{"compound": "antifluorite K2O", "space_group": "Fm-3m", "observed": "formation enthalpy = -361.5 kJ/mol (298 K)", "method": "r2SCAN+D3", "formation energy [eV per atom]": -1.24}